CH$_6$O$_8$P$_2$Pu in P2$_1$/c, monoclinic | r2SCAN+rVV10 | Pu 6d PDOS per atom integrated over occupied states: 1.4 | DOS-weighted average of E − E$_{VBM}$ over occupied Pu 6d states: -4.18 eV | Pu 5f PDOS per atom integrated over occupied states: 4.7 | DOS-weighted average of E − E$_{VBM}$ over occupied Pu 5f states: -0.93 eV | H 1s PDOS per atom integrated over occupied states: 0.4 | DOS-weighted average of E − E$_{VBM}$ over occupied H 1s states: -6.26 eV
InP/In$_{0.875}$Ga$_{0.125}$As$_{0.5}$P$_{0.5}$ interface on InP(001) | HSE06 + SOC | band offset CBM(In$_{0.875}$Ga$_{0.125}$As$_{0.5}$P$_{0.5}$) − CBM(InP): -0.228 eV | band offset VBM(InP) − VBM(In$_{0.875}$Ga$_{0.125}$As$_{0.5}$P$_{0.5}$): -0.284 eV | calculated E$_g$(InP): 1.384 eV | calculated E$_g$(In$_{0.875}$Ga$_{0.125}$As$_{0.5}$P$_{0.5}$): 0.872 eV
SrC$_2$-II | r²SCAN | C 2p PDOS per atom integrated over occupied states: 3.3 | DOS-weighted average of E − E$_{VBM}$ over occupied C 2p states: -1.44 eV
P63/mmc Lu(0001) on 6H SiC(0001)B | r2SCAN+rVV10 | shortest interfacial contact distance: 2.34 Å | potential step due to the interface dipole: -0.69 eV
Mn$_3$Co in I4/mmm, tetragonal | r²SCAN | electric field gradient V$_{zz}$ at Co: -0.85 ×10²¹ V/m² | Co quadrupolar asymmetry parameter η$_Q$: 0.00 | absolute value of eQV_zz/h at the cobalt nucleus: 8.64 MHz | highest Co NQR frequency: 1.85 MHz
LaMgZn$_5$ in Pnma, orthorhombic | r²SCAN | V/N: 18.1 Å3/atom
Na2Al(CO3)(PO4) in P21/m | HSE06 | calculated E$_g$: 7.11 eV
SrAlB2O6 in R-3, at 8 GPa | PBEsol | V/N: 10.0 Å3/atom
TiTaMo$_2$ in Fm$\bar{3}$m, cubic | r²SCAN | partial DOS of Ti 3d states at E$_F$ per eV and Ti atom: 1.14 | partial DOS of Ta 5d states at E$_F$ per eV and Ta atom: 0.56 | partial DOS of Mo 4d states at E$_F$ per eV and Mo atom: 1.19
BaWN$_3$ in C2/m, monoclinic, n-type carriers | HSE06 + SOC | thermoelectric power at 900 K and a carrier density of 1e+18 cm⁻³: -785 μV K⁻¹ | thermoelectric power at 900 K and a carrier density of 1e+19 cm⁻³: -587 μV K⁻¹ | thermoelectric power at 900 K and a carrier density of 1e+20 cm⁻³: -388 μV K⁻¹ | thermoelectric power at 900 K and a carrier density of 1e+21 cm⁻³: -190 μV K⁻¹
Sc$_{11}$Zn$_4$In$_9$ in Cmmm, orthorhombic | r²SCAN | DOS at the Fermi level: 0.51 per eV per atom
Na$_3$YSc$_2$Se$_6$ in C2/m, monoclinic | r²SCAN | electric field gradient V$_{zz}$ at Y: 1.18 ×10²¹ V/m² | Y quadrupolar asymmetry parameter η$_Q$: 0.12 | electric field gradient V$_{zz}$ at Sc: -0.043 ×10²¹ V/m² | Sc quadrupolar asymmetry parameter η$_Q$: 0.32 | absolute value of eQV_zz/h at the scandium nucleus: 0.228 MHz | highest Sc NQR frequency: 0.048 MHz